1. NbIrGe in Pnma: PBE volume of the unit cell (12 atoms) 190.2 Å³